Calculated properties

VF2Cl (P4/mmm) by PET-OMat-S (machine-learned potential) -> volume of the unit cell (4 atoms) 74.75 Å³
trigonal BaNiAlSi2 (P3m1) by r2SCAN meta-GGA -> volume of the unit cell (Z = 1) 104.8 Å³, volume per atom 20.96 Å³
tetragonal Gd2Au2In (P4/mbm) by DFT (PBEsol) -> volume of the unit cell 232.7 Å³, number of atoms in the cell 10
orthorhombic Na3SrAu (Cmcm) by r2SCAN+rVV10 -> volume of the unit cell 690.4 Å³, number of atoms in the cell 20
ZrSi2C3 (Imm2) by DFT-LDA -> volume of the unit cell (Z = 2) 140.8 Å³
Pb3Ta3C4Ge2 (P3m1) by rev-vdW-DF2 -> volume of the unit cell (Z = 1) 236.7 Å³
BeSeO4 (C2221) by r2SCAN+rVV10 -> volume of the unit cell (24 atoms) 285.8 Å³
rhombohedral Ag8In3Au (R3m) by SG4 -> volume of the unit cell (hexagonal axes) 682.5 Å³, number of atoms in the cell 36, volume per atom 18.96 Å³
monoclinic Cs6Zn2O5 (Cm) by r2SCAN+rVV10 -> volume of the unit cell 647.7 Å³, number of formula units Z 2, volume per atom 24.91 Å³
rhombohedral Al2PAs (R3m) by PET-OMAD-S (machine-learned potential) -> volume of the unit cell (hexagonal axes) 259.6 Å³, number of formula units Z 3, volume per atom 21.63 Å³
rhombohedral MgAl2HfO6 (R3) by HSE06 hybrid DFT -> volume of the unit cell (hexagonal axes, Z = 3) 289.8 Å³
hexagonal ScF3 (P6/mmm) by r2SCAN+rVV10 -> volume of the unit cell (Z = 3) 212.8 Å³